* BaCo2Ga2 [Fddd]: r2SCAN mean atomic volume 20 Å³ per atom